Simulation summary

According to r2SCAN meta-GGA, the 3d core orbital of tin in Ruddlesden-Popper Ba2SnO4 (space group I4/mmm) (reference: white tin, in space group 141) has a binding energy EB (E_VBM = 0) of 484.19 eV, a core-level ΔEb of -0.71 eV, an initial-state component of the XPS chemical shift of -2.43 eV and a core-hole screening contribution to the binding energy shift of 1.72 eV. According to r2SCAN meta-GGA, the 2p core orbital of copper in chalcopyrite CuGaS2 (reference: copper, in space group 225) has a binding energy EB (E_VBM = 0) of 932.37 eV, a core-level ΔEb of -0.33 eV, an initial-state component of the XPS chemical shift of -1.38 eV and a core-hole screening contribution to the binding energy shift of 1.05 eV. According to r2SCAN meta-GGA, the 1s core orbital of oxygen in InO (space group I4/mmm) (reference: IrO2, in space group 136) has a binding energy EB (E_VBM = 0) of 528.86 eV, a core-level ΔEb of -1.14 eV, an initial-state component of the XPS chemical shift of -2.14 eV and a core-hole screening contribution to the binding energy shift of 1.00 eV. At the HSE06 hybrid DFT level, the 2p3/2 core orbital of silicon in fresnoite (Ba2TiSi2O8) shows a binding energy EB (E_VBM = 0) of 98.07 eV. According to r2SCAN meta-GGA, the 2p core orbital of aluminum in α-AlF3 (reference: aluminium, in space group 225) has a binding energy EB (E_VBM = 0) of 71.96 eV, a core-level ΔEb of -0.74 eV, an initial-state component of the XPS chemical shift of -4.42 eV and a core-hole screening contribution to the binding energy shift of 3.69 eV. At the r2SCAN meta-GGA level, the 3d core orbital of germanium in stannite Cu2ZnGeSe4 (reference: germanium, in space group 227) shows a binding energy EB (E_VBM = 0) of 30.36 eV, a core-level ΔEb of 1.00 eV, an initial-state component of the XPS chemical shift of 1.23 eV and a core-hole screening contribution to the binding energy shift of -0.22 eV. At the HSE06 hybrid DFT level, the 1s core orbital of oxygen in ZnInGaO4 (space group Cmcm) shows a binding energy EB (E_VBM = 0) of 527.16 eV. According to HSE06 hybrid DFT, the 1s core orbital of oxygen in wolframite-type ScTaO4 has a binding energy EB (E_VBM = 0) of 526.32 eV. At the r2SCAN meta-GGA level, the Al 2p core level of chalcopyrite AgAlSe2 (space group I-42d) (reference: aluminium, in space group 225) shows a binding energy EB (E_VBM = 0) of 73.44 eV, a core-level ΔEb of 0.74 eV, an initial-state component of the XPS chemical shift of -0.16 eV and a core-hole screening contribution to the binding energy shift of 0.89 eV. According to HSE06 hybrid DFT, the 1s core orbital of oxygen in monoclinic Gd2O3 (space group C2/m) has a binding energy EB (E_VBM = 0) of 526.03 eV. According to HSE06 hybrid DFT, the 2p3/2 core orbital of gallium in AgMg2GaTe4 (space group I-42m) has a binding energy EB (E_VBM = 0) of 1113.85 eV. According to HSE06 hybrid DFT, the 3d5/2 core orbital of zirconium in ordered Zr0.5Ti0.5O2 (space group P2/c) has a binding energy EB (E_VBM = 0) of 178.15 eV.